Computed values

We ran DFT-r2SCAN on N substituting for O (site 3 of 3) in NaCr3O8 in C2/m (1 in 24) and found that its substitution energy E_sub is 4.2 eV.
We ran r2SCAN+rVV10 on C10H8CoN2S2 in #15 and found that its m_e* (16° from [10−1]) is 32 m_e, its m_e* (20° from [101]) is 45 m_e and its electron effective mass m_e* along the b direction is 48 m_e.
We ran DFT-r2SCAN on Sr2MgPt7P3 in #119 and found that its G is 57.2 GPa, its Young's modulus is 152 GPa, its Poisson's ratio σ is 0.33, its mass per unit volume is 12.1 g cm⁻³, its bulk modulus under hydrostatic loading is 149 GPa and its universal elastic anisotropy (A_U) is 0.18.
When Ni2Pt in #141 is calculated with DFT-HSE06, the calculated band gap is 0.0 eV.
We ran DFT-HSE06 on Ba5Hf4S13 in #139 and found that its calculated direct band gap is 1.77 eV, its bandgap calculated with spin–orbit coupling (SOC) is 1.38 eV and its calculated minimum vertical band gap in the presence of SOC is 1.67 eV.
When a N substitutional on O complexed with a Ga substitutional on Ge (N_{O}–Ga_{Ge}) in rutile GeO2 in #136 is calculated with DFT-r2SCAN (remark: Ga_Ge–N_O(+3) has rearranged away from the named sites), the (3+/-) thermodynamic transition level above the valence band edge is 0.13 eV.
We ran r2SCAN+rVV10 with HSE06 band edges on orthorhombic AlGaN2(010) [wurtzite (10-10)] with a tetragonal Ba4As2O(001) overlayer and found that its barrier height for holes going from Ba4As2O to AlGaN2 is 1.63 eV and its barrier height for electrons going from AlGaN2 to Ba4As2O is -1.63 eV.
When Mn3Fe4Co in #10 (10 GPa) is calculated with DFT-PBEsol, the length of lattice vector a is 2.363 Å, the lattice parameter b is 3.907 Å, the cell length c is 8.972 Å, the mass per unit volume is 8.996 g cm⁻³, the mean NN distance is 2.353 Å and the shortest Co–X distance (X in the first shell) is 2.363 Å.